Calculated properties

- NdCuAl3 [I4mm]: r2SCAN meta-GGA plasma frequency 4.61 eV, rms Fermi velocity 7.93 ×10⁵ m/s, resistivity times mean free path 19.5 ×10⁻¹⁶ Ω m², lowest plasma frequency 4.05 eV, highest plasma frequency 4.87 eV, resistivity times mean free path along best axis 18.2 ×10⁻¹⁶ Ω m²
- YPdSi2 [Cmcm]: r2SCAN meta-GGA interband ε2 (0.5 eV) 46, interband ε2 (0.75 eV) 31, interband ε2 (1 eV) 27, interband ε2 (1.25 eV) 21, interband ε2 (1.5 eV) 18, interband ε2 (2 eV) 16